[r2SCAN] Cs2Mo5O16 (space group C2/c): hole effective mass along the b axis = 2.0 m_e
[r2SCAN] Cu3(PO4)F3 (space group R3): valence-band hole effective mass within the ab plane = 38 m_e, mh* (∥ c) = 12 m_e
[r²SCAN+rVV10] PtSe2Br2 (space group C2/m): hole effective mass along the b axis = 0.37 m_e, hole band mass in a direction inclined at 3° to [001] = 0.80 m_e, hole mass 3° off the bc-plane normal = 7.1 m_e
[r²SCAN+rVV10] Ra3SeS2 (space group P-3m1): valence-band hole effective mass within the ab plane = 1.3 m_e, mh* (∥ c) = 1.4 m_e
[r²SCAN+rVV10] PaBiTe4 (space group P2/m): hole effective mass along the b axis = 0.52 m_e, hole mass 5° off [101] = 0.59 m_e, hole mass 7° off [10−1] = 3.5 m_e
[r2SCAN] La2NSeF (space group C2/m): hole effective mass along the b axis = 0.91 m_e, valence-band hole effective mass at an angle of 17° to the reciprocal axis c* = 7.4 m_e
[r2SCAN] SrCaGeS4 (space group P21/m): hole effective mass along the b axis = 0.39 m_e, hole mass 16° off [101] = 3.0 m_e, hole mass 5° off [10−1] = 4.5 m_e
[r2SCAN] MoPaDyO6 (space group P42nm): valence-band hole effective mass within the ab plane = 14 m_e, mh* (∥ c) = 11 m_e
[r²SCAN+rVV10] MoWSeS3 (space group P-6m2): valence-band hole effective mass within the ab plane = 0.69 m_e, mh* (∥ c) = 1.1 m_e
[r2SCAN] Na2AmCO7P (space group P21/m): hole effective mass along the b axis = 2.0 m_e, hole effective mass along [100] = 18 m_e
[r²SCAN+U] MoBiNa2F8 (space group P2/m): hole effective mass along [100] = 7.4 m_e
[r²SCAN+rVV10] Bi2Pb3Te2Se4 (space group R-3m): valence-band hole effective mass within the ab plane = 0.17 m_e, mh* (∥ c) = 0.32 m_e
[r²SCAN+rVV10] GaPSe2S2 (space group P1): hole mass 24° off [011] = 0.55 m_e, hole mass 9° off [1−11] = 0.80 m_e, hole mass 24° off [111] = 2.0 m_e
[r²SCAN+rVV10] NH4TiOF3 (space group Pma2): hole effective mass along [100] = 0.97 m_e, mh* (∥ c) = 2.8 m_e
[r²SCAN+rVV10] V2PaRb3Te6 (space group C2/m): mh* (∥ c) = 9.8 m_e, mh* (⊥ bc plane) = 19 m_e, hole effective mass along the b axis = 23 m_e
[r²SCAN+rVV10] NH4BF4 (space group Pnma): hole effective mass along [100] = 20 m_e, mh* (∥ c) = 22 m_e, hole effective mass along the b axis = 29 m_e